Q: What does r2SCAN meta-GGA give for ZrTi3N (zirconium titanium nitride) in Pm-3m?
A: The vibrational free energy (50 K) is 47 meV/atom, the vibrational free energy (100 K) is 45 meV/atom, the vibrational free energy (200 K) is 33 meV/atom, the vibrational free energy (298 K) is 11 meV/atom, the vibrational free energy (600 K) is -95 meV/atom and the vibrational free energy (1000 K) is -293 meV/atom.